Calculated properties

## rubidium praseodymium terbium selenide (Rb<sub>3</sub>PrTb<sub>2</sub>Se<sub>6</sub>) [C2/m]
r²SCAN+rVV10 results
cell volume (24 atoms): 746.2 Å³

## Sn<sub>2</sub>CSi<sub>5</sub> [Cmm2]
PBEsol results
cell volume (Z = 2): 323.0 Å³

## Zr2AuZn [P4mm]
AM05 results
cell volume: 75.14 Å³
number of formula units Z: 1

## BaAl2NbO6 [R32]
PBEsol results
cell volume (hexagonal axes, 30 atoms): 324.5 Å³

## CaGaN [P4/nmm]
r²SCAN+rVV10 results
cell volume (6 atoms): 94.08 Å³

## Ba<sub>5</sub>Sb<sub>4</sub>Te<sub>3</sub> [I4/mmm]
r²SCAN+rVV10 results
cell volume (24 atoms): 934.1 Å³

## hexagonal cadmium(II) selenide
LDA results
cell volume (Z = 2): 108.0 Å³

## intermetallic BaAuPb [P6<sub>3</sub>/mmc]
r2SCAN results
cell volume: 375.7 Å³
number of formula units Z: 4

## CuPS3 [P42/mnm]
r2SCAN results
cell volume: 421.4 Å³
number of formula units Z: 4
volume per atom: 21.07 Å³

## MgGa2S4 [C2/c]
r²SCAN0 results
cell volume (84 atoms): 1750 Å³
volume per atom: 20.83 Å³

## strontium zirconium tin oxide (Sr<sub>2</sub>ZrSnO<sub>6</sub>) [P4/mmm]
PBEsol results
cell volume (Z = 1): 137.4 Å³
volume per atom: 13.74 Å³

## Si<sub>2</sub>GeO<sub>6</sub> [C2]
r2SCAN results
cell volume: 233.1 Å³
number of atoms in the cell: 18
volume per atom: 12.95 Å³